We ran r2SCAN on Sr$_2$CaLaO$_4$ [No. 10] and found that its volume-normalised absorption cross-section of a small spherical particle in water over 400–700 nm is 7.1 μm²/μm³ and its volume-normalised absorption cross-section of a small spherical particle in water over 700–1350 nm is 44 μm²/μm³.
When Y$_5$PSe$_4$ [No. 139] is calculated with r2SCAN, the volume-normalised absorption cross-section of a small spherical particle in water over 400–700 nm is 33 μm²/μm³ and the volume-normalised absorption cross-section of a small spherical particle in water over 700–1350 nm is 9.6 μm²/μm³.
When Sn4SbTe3 [I4/mmm] is calculated with r2SCAN+rVV10, the volume-normalised absorption cross-section of a small spherical particle in water over 400–700 nm is 8.1 μm²/μm³ and the volume-normalised absorption cross-section of a small spherical particle in water over 700–1350 nm is 2.1 μm²/μm³.
We ran r2SCAN on ordered LaPd$_2$Ga$_{1.5}$Al$_{0.5}$ [No. 115] and found that its volume-normalised absorption cross-section of a small spherical particle in water over 400–700 nm is 29 μm²/μm³ and its volume-normalised absorption cross-section of a small spherical particle in water over 700–1350 nm is 5.2 μm²/μm³.
When Sr2MgAg3Al4 [P-4m2] is calculated with r2SCAN, the volume-normalised absorption cross-section of a small spherical particle in water over 400–700 nm is 29 μm²/μm³ and the volume-normalised absorption cross-section of a small spherical particle in water over 700–1350 nm is 4.8 μm²/μm³.
When TiFePd4 [Cmmm] is calculated with r2SCAN, the volume-normalised absorption cross-section of a small spherical particle in water over 400–700 nm is 10 μm²/μm³ and the volume-normalised absorption cross-section of a small spherical particle in water over 700–1350 nm is 4.3 μm²/μm³.
We ran r2SCAN on WRuB [No. 62] and found that its volume-normalised absorption cross-section of a small spherical particle in water over 400–700 nm is 8.4 μm²/μm³ and its volume-normalised absorption cross-section of a small spherical particle in water over 700–1350 nm is 3.2 μm²/μm³.
We ran r2SCAN on MgIr$_2$Ga [No. 123] and found that its volume-normalised absorption cross-section of a small spherical particle in water over 400–700 nm is 17 μm²/μm³ and its volume-normalised absorption cross-section of a small spherical particle in water over 700–1350 nm is 9.5 μm²/μm³.
We ran r2SCAN on HfCrCo [No. 74] and found that its volume-normalised absorption cross-section of a small spherical particle in water over 400–700 nm is 11 μm²/μm³ and its volume-normalised absorption cross-section of a small spherical particle in water over 700–1350 nm is 4.0 μm²/μm³.
When Y3ZrBi5 [P63/mcm] is calculated with r2SCAN+rVV10, the volume-normalised absorption cross-section of a small spherical particle in water over 400–700 nm is 13 μm²/μm³ and the volume-normalised absorption cross-section of a small spherical particle in water over 700–1350 nm is 4.1 μm²/μm³.
When MgScZr$_2$N$_4$ [No. 74] is calculated with r2SCAN, the volume-normalised absorption cross-section of a small spherical particle in water over 400–700 nm is 3.5 μm²/μm³ and the volume-normalised absorption cross-section of a small spherical particle in water over 700–1350 nm is 32 μm²/μm³.
We ran r2SCAN on Y$_4$SiSe$_2$S [No. 10] and found that its volume-normalised absorption cross-section of a small spherical particle in water over 400–700 nm is 19 μm²/μm³ and its volume-normalised absorption cross-section of a small spherical particle in water over 700–1350 nm is 18 μm²/μm³.
When Sb$_2$Te$_3$ [No. 43] is calculated with r2SCAN+rVV10, the volume-normalised absorption cross-section of a small spherical particle in water over 400–700 nm is 10 μm²/μm³ and the volume-normalised absorption cross-section of a small spherical particle in water over 700–1350 nm is 2.4 μm²/μm³.
We ran r2SCAN on Pt$_3$Cu$_4$ [No. 146] and found that its volume-normalised absorption cross-section of a small spherical particle in water over 400–700 nm is 16 μm²/μm³ and its volume-normalised absorption cross-section of a small spherical particle in water over 700–1350 nm is 3.7 μm²/μm³.
When Pd$_{12}$GeBi$_3$ [No. 123] is calculated with r2SCAN, the volume-normalised absorption cross-section of a small spherical particle in water over 400–700 nm is 12 μm²/μm³ and the volume-normalised absorption cross-section of a small spherical particle in water over 700–1350 nm is 3.3 μm²/μm³.
When Sr$_3$Al$_2$Si$_2$ [No. 71] is calculated with r2SCAN, the volume-normalised absorption cross-section of a small spherical particle in water over 400–700 nm is 12 μm²/μm³ and the volume-normalised absorption cross-section of a small spherical particle in water over 700–1350 nm is 4.1 μm²/μm³.
When Y$_5$Mg$_4$Al [No. 123] is calculated with r2SCAN, the volume-normalised absorption cross-section of a small spherical particle in water over 400–700 nm is 18 μm²/μm³ and the volume-normalised absorption cross-section of a small spherical particle in water over 700–1350 nm is 5.7 μm²/μm³.
We ran r2SCAN+rVV10 on TiS$_5$ [No. 63] and found that its volume-normalised absorption cross-section of a small spherical particle in water over 400–700 nm is 11 μm²/μm³ and its volume-normalised absorption cross-section of a small spherical particle in water over 700–1350 nm is 2.8 μm²/μm³.
When Ba$_4$Zn$_3$In [No. 139] is calculated with r2SCAN, the volume-normalised absorption cross-section of a small spherical particle in water over 400–700 nm is 36 μm²/μm³ and the volume-normalised absorption cross-section of a small spherical particle in water over 700–1350 nm is 7.5 μm²/μm³.
We ran r2SCAN on CoSnGe [F-43m] and found that its volume-normalised absorption cross-section of a small spherical particle in water over 400–700 nm is 15 μm²/μm³ and its volume-normalised absorption cross-section of a small spherical particle in water over 700–1350 nm is 7.1 μm²/μm³.
When CaMg$_4$Ag$_5$ [No. 123] is calculated with r2SCAN, the volume-normalised absorption cross-section of a small spherical particle in water over 400–700 nm is 17 μm²/μm³ and the volume-normalised absorption cross-section of a small spherical particle in water over 700–1350 nm is 2.5 μm²/μm³.
When WSi [No. 198] is calculated with r2SCAN, the volume-normalised absorption cross-section of a small spherical particle in water over 400–700 nm is 11 μm²/μm³ and the volume-normalised absorption cross-section of a small spherical particle in water over 700–1350 nm is 7.8 μm²/μm³.
We ran r2SCAN on NaRuO$_2$ [No. 12] and found that its volume-normalised absorption cross-section of a small spherical particle in water over 400–700 nm is 5.3 μm²/μm³ and its volume-normalised absorption cross-section of a small spherical particle in water over 700–1350 nm is 11 μm²/μm³.
When La2Ag3ZnAl4 [P-4m2] is calculated with r2SCAN, the volume-normalised absorption cross-section of a small spherical particle in water over 400–700 nm is 21 μm²/μm³ and the volume-normalised absorption cross-section of a small spherical particle in water over 700–1350 nm is 7.5 μm²/μm³.